Simulation summary

Crystal  Symmetry  Case  Method  Remark  Result
MgZnCo$_4$S$_8$  F-43m  -  r2SCAN meta-GGA  signs depend on the cell's orientation  second-harmonic coefficient (d14) 16.4 pm/V
MnFe4Co2Pd  I4/mmm  -  MACE-MPA-0 (machine-learned potential)  -  volume 12.3 Å³/atom
C$_{14}$H$_{12}$Ag$_2$N$_8$S$_2$  Aea2  V$_{C}$ defect  HSE06 hybrid DFT  -  transition level above valence band (+1/0) 0.36 eV; transition level below conduction band (+1/0) 2.19 eV
Rb$_2$PdF$_3$Cl  Amm2  +6.75% shear deformation between [001] and [010]  HSE06 hybrid DFT  -  calculated smallest direct gap 3.798 eV; energy relative to the unstrained cell 4.407 meV/atom; shear stress 0.890 GPa